Computed values

r²SCAN+rVV10 gives orthorhombic BaGa intermetallic (#63) (remark: the magnetic order is undecided) a net magnetization of 0.21 μ_B/atom.

r2SCAN meta-GGA predicts that orthorhombic CaNiAl₄ intermetallic (#63) has a L* (CIELAB colour) of 81, a CIELAB a* (+ red, − green) of 2, a colour coordinate b* of 0.00 and a chroma C* of 2.